Calculations on TaNi2Te2Se in P21/m with r2SCAN+rVV10 yield a ΔE_hull of 18 meV per atom, an E_coh per atom of 4.77 eV atom⁻¹, a density of states at the Fermi level of 0.50 per eV per atom, a bare electronic specific heat coefficient γ of 7.02 mJ/(mol K²), a theoretical density of 8.10 g/cm3 and a formation energy per atom including spin-orbit coupling of -0.452 eV atom⁻¹.

Calculations on Ag5Sb in P-62m, No. 189 with r2SCAN yield a ΔE_hull of 44 meV per atom, an E_coh per atom of 2.77 eV atom⁻¹, a density of states at the Fermi level of 0.32 per eV per atom, a bare electronic specific heat coefficient γ of 4.62 mJ/(mol K²), a theoretical density of 9.82 g/cm3 and a formation energy per atom including spin-orbit coupling of 0.046 eV atom⁻¹.

With r2SCAN, we obtain for BaIr2P2 in I4/mmm, No. 139 a ΔE_hull of 28 meV per atom, an E_coh per atom of 5.59 eV atom⁻¹, a density of states at the Fermi level of 0.49 per eV per atom, a bare electronic specific heat coefficient γ of 5.75 mJ/(mol K²), a theoretical density of 9.70 g/cm3 and a formation energy per atom including spin-orbit coupling of -0.960 eV atom⁻¹.

With r2SCAN, we obtain for Sc3Hf2Zn3 in Immm a ΔE_hull of 41 meV per atom, an E_coh per atom of 3.92 eV atom⁻¹, a density of states at the Fermi level of 0.61 per eV per atom, a bare electronic specific heat coefficient γ of 11.60 mJ/(mol K²), a theoretical density of 7.32 g/cm3 and a formation energy per atom including spin-orbit coupling of -0.266 eV atom⁻¹.

With r2SCAN, we obtain for TaRh2Zn in I4/mmm, No. 139 a ΔE_hull of 0.0 meV per atom, an E_coh per atom of 5.73 eV atom⁻¹, a density of states at the Fermi level of 0.28 per eV per atom, a bare electronic specific heat coefficient γ of 2.68 mJ/(mol K²), a theoretical density of 12.94 g/cm3 and a formation energy per atom including spin-orbit coupling of -0.655 eV atom⁻¹.

With r2SCAN, we obtain for MnCo5Ga2 in I4/mmm, No. 139 a ΔE_hull of 28 meV per atom, an E_coh per atom of 4.21 eV atom⁻¹, a density of states at the Fermi level of 0.27 per eV per atom, a bare electronic specific heat coefficient γ of 5.04 mJ/(mol K²) and a theoretical density of 8.74 g/cm3.

Calculations on LaYRh4 in F-43m, No. 216 with r2SCAN yield a ΔE_hull of 28 meV per atom, an E_coh per atom of 5.69 eV atom⁻¹, a density of states at the Fermi level of 0.44 per eV per atom, a bare electronic specific heat coefficient γ of 6.30 mJ/(mol K²) and a theoretical density of 9.74 g/cm3.

With r2SCAN, we obtain for LaRh2Al3 in P6/mmm, No. 191 a ΔE_hull of 82 meV per atom, an E_coh per atom of 5.13 eV atom⁻¹, a density of states at the Fermi level of 0.55 per eV per atom, a bare electronic specific heat coefficient γ of 7.68 mJ/(mol K²) and a theoretical density of 6.53 g/cm3.

Calculations on ZrCoB4 in Pbam, No. 55 with r2SCAN yield a ΔE_hull of 0.0 meV per atom, an E_coh per atom of 6.50 eV atom⁻¹, a density of states at the Fermi level of 0.31 per eV per atom, a bare electronic specific heat coefficient γ of 4.38 mJ/(mol K²) and a theoretical density of 6.15 g/cm3.

Calculations on NbPdGe in Pnma, No. 62 with r2SCAN yield a ΔE_hull of 14 meV per atom, an E_coh per atom of 5.32 eV atom⁻¹, a density of states at the Fermi level of 0.56 per eV per atom, a bare electronic specific heat coefficient γ of 3.96 mJ/(mol K²) and a theoretical density of 9.49 g/cm3.

With r2SCAN+rVV10, we obtain for Y4Sb2AsS in P2/m, No. 10 a ΔE_hull of 36 meV per atom, an E_coh per atom of 5.36 eV atom⁻¹, a density of states at the Fermi level of 0.23 per eV per atom, a bare electronic specific heat coefficient γ of 4.40 mJ/(mol K²), a theoretical density of 5.63 g/cm3 and a formation energy per atom including spin-orbit coupling of -1.719 eV atom⁻¹.

With r2SCAN, we obtain for Sr2IrCu3Sn4 in P-4m2 a ΔE_hull of 58 meV per atom, an E_coh per atom of 3.92 eV atom⁻¹, a density of states at the Fermi level of 0.46 per eV per atom, a bare electronic specific heat coefficient γ of 10.8 mJ/(mol K²), a theoretical density of 7.72 g/cm3 and a formation energy per atom including spin-orbit coupling of -0.368 eV atom⁻¹.

With r2SCAN, we obtain for HfNbSi in Pnma, No. 62 a ΔE_hull of 0.0 meV per atom, an E_coh per atom of 6.59 eV atom⁻¹, a density of states at the Fermi level of 0.51 per eV per atom, a bare electronic specific heat coefficient γ of 3.63 mJ/(mol K²), a theoretical density of 9.40 g/cm3 and a formation energy per atom including spin-orbit coupling of -0.771 eV atom⁻¹.

Calculations on ScHfTi2As2 in I4mm, No. 107 with r2SCAN yield a ΔE_hull of 8 meV per atom, an E_coh per atom of 5.30 eV atom⁻¹, a density of states at the Fermi level of 0.41 per eV per atom, a bare electronic specific heat coefficient γ of 5.88 mJ/(mol K²), a theoretical density of 7.41 g/cm3 and a formation energy per atom including spin-orbit coupling of -1.049 eV atom⁻¹.

Calculations on SrIrCu in Imma, No. 74 with r2SCAN yield a ΔE_hull of 54 meV per atom, an E_coh per atom of 4.46 eV atom⁻¹, a density of states at the Fermi level of 0.56 per eV per atom, a bare electronic specific heat coefficient γ of 3.93 mJ/(mol K²), a theoretical density of 10.21 g/cm3 and a formation energy per atom including spin-orbit coupling of -0.187 eV atom⁻¹.

With r2SCAN, we obtain for Pt9In2Bi in P4/mmm, No. 123 a ΔE_hull of 20 meV per atom, an E_coh per atom of 5.17 eV atom⁻¹, a density of states at the Fermi level of 0.48 per eV per atom, a bare electronic specific heat coefficient γ of 13.6 mJ/(mol K²), a theoretical density of 18.27 g/cm3 and a formation energy per atom including spin-orbit coupling of -0.257 eV atom⁻¹.

With r2SCAN, we obtain for Sc3IrSi3 in C2/m, No. 12 a ΔE_hull of 37 meV per atom, an E_coh per atom of 5.75 eV atom⁻¹, a density of states at the Fermi level of 0.45 per eV per atom, a bare electronic specific heat coefficient γ of 7.35 mJ/(mol K²), a theoretical density of 5.61 g/cm3 and a formation energy per atom including spin-orbit coupling of -0.999 eV atom⁻¹.

With r2SCAN, we obtain for Y5Pd6 in Cmmm, No. 65 a ΔE_hull of 53 meV per atom, an E_coh per atom of 4.99 eV atom⁻¹, a density of states at the Fermi level of 0.63 per eV per atom, a bare electronic specific heat coefficient γ of 16.3 mJ/(mol K²) and a theoretical density of 7.46 g/cm3.

Calculations on LaNiPdP2 in P4/nmm, No. 129 with r2SCAN yield a ΔE_hull of 0.0 meV per atom, an E_coh per atom of 4.99 eV atom⁻¹, a density of states at the Fermi level of 0.36 per eV per atom, a bare electronic specific heat coefficient γ of 4.20 mJ/(mol K²) and a theoretical density of 7.32 g/cm3.

Calculations on YMnAl in Pnma with r2SCAN yield a ΔE_hull of 48 meV per atom, an E_coh per atom of 3.98 eV atom⁻¹, a density of states at the Fermi level of 0.33 per eV per atom, a bare electronic specific heat coefficient γ of 2.34 mJ/(mol K²) and a theoretical density of 4.43 g/cm3.

With r2SCAN, we obtain for Pd4CuSb in C2/m, No. 12 a ΔE_hull of 59 meV per atom, an E_coh per atom of 4.07 eV atom⁻¹, a density of states at the Fermi level of 0.38 per eV per atom, a bare electronic specific heat coefficient γ of 5.34 mJ/(mol K²), a theoretical density of 11.07 g/cm3 and a formation energy per atom including spin-orbit coupling of -0.261 eV atom⁻¹.

With r2SCAN, we obtain for CrPd5Cu4 in P4/mmm, No. 123 a ΔE_hull of 1 meV per atom, an E_coh per atom of 4.09 eV atom⁻¹, a density of states at the Fermi level of 0.41 per eV per atom, a bare electronic specific heat coefficient γ of 9.7 mJ/(mol K²) and a theoretical density of 10.29 g/cm3.

With r2SCAN, we obtain for Nb2MnSi2 in C2/m a ΔE_hull of 73 meV per atom, an E_coh per atom of 5.64 eV atom⁻¹, a density of states at the Fermi level of 0.35 per eV per atom, a bare electronic specific heat coefficient γ of 4.20 mJ/(mol K²) and a theoretical density of 6.70 g/cm3.

Calculations on NiIr3Ga3 in Cmmm, No. 65 with r2SCAN yield a ΔE_hull of 81 meV per atom, an E_coh per atom of 5.25 eV atom⁻¹, a density of states at the Fermi level of 0.46 per eV per atom, a bare electronic specific heat coefficient γ of 7.63 mJ/(mol K²), a theoretical density of 13.83 g/cm3 and a formation energy per atom including spin-orbit coupling of -0.293 eV atom⁻¹.

Calculations on Zr5ZnIn3 in P6_3/mcm, No. 193 with r2SCAN yield a ΔE_hull of 0.0 meV per atom, an E_coh per atom of 4.52 eV atom⁻¹, a density of states at the Fermi level of 0.72 per eV per atom, a bare electronic specific heat coefficient γ of 15.30 mJ/(mol K²) and a theoretical density of 7.38 g/cm3.

With r2SCAN, we obtain for SrCa3Pt in Cmmm, No. 65 a ΔE_hull of 33 meV per atom, an E_coh per atom of 3.23 eV atom⁻¹, a density of states at the Fermi level of 0.68 per eV per atom, a bare electronic specific heat coefficient γ of 8.05 mJ/(mol K²), a theoretical density of 3.79 g/cm3 and a formation energy per atom including spin-orbit coupling of -0.465 eV atom⁻¹.

Calculations on La5ScZn4 in P4/mmm, No. 123 with r2SCAN yield a ΔE_hull of 50 meV per atom, an E_coh per atom of 3.20 eV atom⁻¹, a density of states at the Fermi level of 0.84 per eV per atom, a bare electronic specific heat coefficient γ of 19.7 mJ/(mol K²) and a theoretical density of 6.06 g/cm3.

With r2SCAN, we obtain for Mg2Mn3CrS8 in C2/m, No. 12 a ΔE_hull of 56 meV per atom, an E_coh per atom of 3.99 eV atom⁻¹, a density of states at the Fermi level of 0.19 per eV per atom, a bare electronic specific heat coefficient γ of 6.4 mJ/(mol K²) and a theoretical density of 3.23 g/cm3.

With r2SCAN, we obtain for CaPaNi2P2 in P-3m1, No. 164 a ΔE_hull of 0.0 meV per atom, an E_coh per atom of 5.25 eV atom⁻¹, a density of states at the Fermi level of 0.56 per eV per atom, a bare electronic specific heat coefficient γ of 7.92 mJ/(mol K²), a theoretical density of 7.24 g/cm3 and a formation energy per atom including spin-orbit coupling of -1.173 eV atom⁻¹.

With r2SCAN, we obtain for CoNi4 in R-3m, No. 166 a ΔE_hull of 14 meV per atom, an E_coh per atom of 4.66 eV atom⁻¹, a density of states at the Fermi level of 1.17 per eV per atom, a bare electronic specific heat coefficient γ of 13.85 mJ/(mol K²) and a theoretical density of 9.24 g/cm3.

With r2SCAN, we obtain for DyCoGa in Pnma a ΔE_hull of 25 meV per atom, a density of states at the Fermi level of 0.61 per eV per atom, a bare electronic specific heat coefficient γ of 4.29 mJ/(mol K²), a theoretical density of 9.00 g/cm3 and a total magnetic moment μ_tot excluding 4f electrons of 0.00 μB per formula unit.

With r2SCAN+rVV10, we obtain for CsRb3Np2Te6 in C2/m, No. 12 a ΔE_hull of 93 meV per atom, an E_coh per atom of 3.56 eV atom⁻¹, a density of states at the Fermi level of 0.19 per eV per atom, a bare electronic specific heat coefficient γ of 5.5 mJ/(mol K²), a theoretical density of 5.43 g/cm3 and a formation energy per atom including spin-orbit coupling of -1.204 eV atom⁻¹.